We ran r2SCAN on CuAu5 (P-62m) and found that its net magnetic moment is 0.00 μB/formula unit.